DFT results

PBE predicts that HgTe (F-43m) has a unit cell volume (8 atoms) of 294.5 Å³ and a volume per atom of 36.82 Å³.

optB88-vdW gives 3R-NbSe2 (R3m) a unit cell volume (hexagonal axes, Z = 3) of 205.6 Å³.